trigonal Zr2MoSe3Te3 (space group P3m1) by rev-vdW-DF2 → volume 25.6 Å³ per atom
orthorhombic NiCuNa2F7 (space group Imma) by r2SCAN+U → hole mass (along a) 0.93 m_e, hole mass (along b) 2.7 m_e, hole mass (along c) 4.2 m_e
orthorhombic GaLaCaO4 (space group Pnma) by r2SCAN meta-GGA (remark: without LO-TO splitting) → top optical phonon 666 cm⁻¹
monoclinic Cs4Mn3AsF15 (space group P21/m) by r2SCAN+U → density 4.16 g/cm³, energy above competing phases 48 meV/atom
tetragonal Rh4CrTi5 (space group P4/mmm) by r2SCAN meta-GGA → resistivity times mean free path along worst axis 47.0 ×10⁻¹⁶ Ω m²
AlN, H_i-Hf_Al associate by HSE06 hybrid DFT (remark: shallow levels aren't counted) → highest stable charge 2 e, lowest stable charge -1 e
orthorhombic Ni2Zr2Si3 (space group Cmcm) by r2SCAN meta-GGA → volume 14.7 Å³ per atom
elpasolite N2H8NaCrF6 by r2SCAN+U → net moment 0.17 μB per atom
Li2GeO3 (space group Cmc21), at 300 K by r2SCAN meta-GGA → cubic forces at classical thermal displacements percent of harmonic 18, four phonon percent of heat carrying phonons scattering 6, tunnelling percent of conductivity 3
orthorhombic TaSc3N4 (space group Cmmm) by r2SCAN meta-GGA → net moment 0.00 μB per atom
SnW3(PO4)6 (space group P1) by r2SCAN+U → bulk modulus 57 GPa
monoclinic Sn4As6P (space group Cc) by r2SCAN+rVV10 → plasma frequency 1.80 eV, rms Fermi velocity 3.56 ×10⁵ m/s, resistivity times mean free path 59.0 ×10⁻¹⁶ Ω m², lowest plasma frequency 0.99 eV, highest plasma frequency 2.66 eV, resistivity times mean free path along best axis 29.6 ×10⁻¹⁶ Ω m²
hexagonal RhScAs (space group P-62m) by r2SCAN meta-GGA → plasma frequency 2.89 eV, rms Fermi velocity 2.89 ×10⁵ m/s, resistivity times mean free path 18.6 ×10⁻¹⁶ Ω m², lowest plasma frequency 2.22 eV, highest plasma frequency 3.90 eV, resistivity times mean free path along best axis 12.2 ×10⁻¹⁶ Ω m²
rhombohedral Ga2Ag2Mg2Ba (space group R-3m) by r2SCAN meta-GGA → states at the Fermi level 0.57 per eV per atom
monoclinic PuLa2Ca3N6 (space group C2/m) by r2SCAN meta-GGA → electrons per atom (filled shells, La 5d) 1.5, band centre from the valence band top (filled shells, La 5d) -2.31 eV, electrons per atom (filled shells, La 4f) 0.2, band centre from the valence band top (filled shells, La 4f) -1.69 eV, electrons per atom (filled shells, Pu 6d) 1.9, band centre from the valence band top (filled shells, Pu 6d) -2.82 eV
amorphous In42Sn27Ge18Si13 oxide by r2SCAN+rVV10 (remark: a learned potential made the glass) → density 5.87 g/cm³